AgFe<sub>2</sub>AsO<sub>6</sub> (space group C2, monoclinic)
functional: GGA-PBE
unit cell volume: 660.0 Å³
number of formula units Z: 4
volume per atom: 16.50 Å³

HfZr3Ni2Ga6 (space group R3m)
functional: GGA-PBEsol
cell volume V (hexagonal axes): 565.3 Å³
number of formula units Z: 3

Sc4GaN5 (space group R-3m)
functional: PET-MAD-S 1.6 (machine-learned potential)
volume of the conventional unit cell (hexagonal axes): 326.0 Å³
number of atoms in the cell: 30

Bi<sub>4</sub>SiSe<sub>8</sub> (space group F-43m, cubic)
functional: r²SCAN
cell volume V (52 atoms): 1602 Å³

K<sub>2</sub>PtTe<sub>2</sub> (space group Cmc2<sub>1</sub>, orthorhombic)
functional: GGA-PBEsol
unit-cell volume: 652.9 Å³
number of formula units Z: 4
volume per atom: 32.64 Å³

LaSn<sub>3</sub>NbW<sub>3</sub>O<sub>16</sub> (space group P1, triclinic)
functional: r²SCAN
cell volume V (24 atoms): 363.8 Å³
volume per atom: 15.16 Å³

BeCd<sub>3</sub>S<sub>4</sub> (space group I-42m, tetragonal)
functional: HSE
cell volume: 353.1 Å³
number of formula units Z: 2

ReIr<sub>2</sub> (space group Cmcm, orthorhombic)
functional: r²SCAN
unit cell volume: 171.0 Å³
number of formula units Z: 4